DFT results

With HSE, we obtain for Cl on S's site next to N on S's site in 2H-WS2 [P63/mmc] (remark: at or just beyond a band edge in HSE06) a (-1/0) charge transition level above the VBM of 1.58 eV and a (-1/0) charge transition level below the CBM of -0.07 eV.

Calculations on a neutral Hf interstitial in Hf5Co2Au [I4/mcm] (32-atom cell, from the pure elements) with GGA-PBEsol yield a defect formation enthalpy ΔHf of 2.47 eV.

Calculations on Sr₂ZnAs₂ [P-6m2, No. 187] with r2SCAN+rVV10 yield a Sr 4d partial density of states at the Fermi level per eV per Sr atom of 0.074, a Zn 3d partial density of states at the Fermi level per eV per Zn atom of 0.00, an As 4s partial density of states at the Fermi level per eV per As atom of 0.006 and an As 4p partial density of states at the Fermi level per eV per As atom of 0.18.

Calculations on CsCeSiS₄ [Pnma, No. 62] with HSE yield a calculated band-gap energy of 3.44 eV.

With r²SCAN, we obtain for Y₃RuIn₅ [P-62m, No. 189] an interband part of Im ε(ω) at a photon energy of 0.5 eV of 48, an interband part of Im ε(ω) at a photon energy of 0.75 eV of 31, an interband part of Im ε(ω) at a photon energy of 1 eV of 30, an interband part of Im ε(ω) at a photon energy of 1.25 eV of 17, an interband part of Im ε(ω) at a photon energy of 1.5 eV of 14 and an interband part of Im ε(ω) at a photon energy of 2 eV of 19.

With r²SCAN, we obtain for MgRhSb [F-43m] an elastic stiffness constant C11 of 155 GPa, an elastic stiffness constant C12 of 83.4 GPa and an elastic stiffness constant C44 of 38.8 GPa.

Calculations on K₂Pu₂O₇ [C2/c, No. 15] with r²SCAN yield an RMS atomic displacement (K, a axis, 298 K) of 0.135 angstrom, a u_rms(K) along b at 298 K of 0.155 angstrom, a K c-axis RMS displacement at 298 K of 0.122 angstrom, an RMS atomic displacement (Pu, a axis, 298 K) of 0.071 angstrom, a u_rms(Pu) along b at 298 K of 0.078 angstrom and a Pu c-axis RMS displacement at 298 K of 0.067 angstrom.

Calculations on BaPt₄Sn₄ [P4₂/n, No. 86] with r²SCAN yield a Ba 5d partial density of states at the Fermi level per eV per Ba atom of 0.42, a Pt 5d partial density of states at the Fermi level per eV per Pt atom of 0.19, a Sn 5s partial density of states at the Fermi level per eV per Sn atom of 0.037 and a Sn 5p partial density of states at the Fermi level per eV per Sn atom of 0.31.

With r²SCAN, we obtain for SbO(PO₄) [C2/c, No. 15] an energy above the hull (EAH) of 0.0 meV/atom, an atomisation energy per atom of 4.82 eV per atom, a ρ_calc of 4.43 g cm⁻³ and a SOC-corrected formation energy of -1.933 eV per atom.

With r2SCAN+rVV10, we obtain for SrLa4Bi5 [Immm] a wavelength at the reflectance minimum of 560 nm and a reflectance at the dip of 31 %.

With r2SCAN with spin–orbit coupling, we obtain for V₄OF₁₁ [P1, No. 1] a spin contribution to the magnetization of 0.41 T.

Calculations on Ni₃Pt₄In [Pmma, No. 51] with r²SCAN yield an electric field gradient Vzz at In of -4.31 ×10²¹ V/m², an electric field gradient asymmetry η at the indium nucleus of 0.29, a magnitude of e²qQ/h at the In site of 80.5 MHz and a highest zero-field quadrupole resonance frequency of the In nuclei of 13.3 MHz.

With r²SCAN, we obtain for Ca2Ni3Ga2 [C2/m] an interband part of Im ε(ω) at a photon energy of 3 eV of 10 and an interband part of Im ε(ω) at a photon energy of 5 eV of 4.2.

With r²SCAN, we obtain for NaBi₂IrO₆ [P2₁/c, No. 14] a calculated direct band gap of 0.62 eV.

With r²SCAN, we obtain for BaGe [I41/amd] an interband part of Im ε(ω) at a photon energy of 0.5 eV of 14, an interband part of Im ε(ω) at a photon energy of 0.75 eV of 15, an interband part of Im ε(ω) at a photon energy of 1 eV of 7.8, an interband part of Im ε(ω) at a photon energy of 1.25 eV of 5.8, an interband part of Im ε(ω) at a photon energy of 1.5 eV of 8.3 and an interband part of Im ε(ω) at a photon energy of 2 eV of 13.

Calculations on the (021) surface of La24LuIn7O48 [Cm] with r²SCAN yield a surface energy of 0.80 J/m².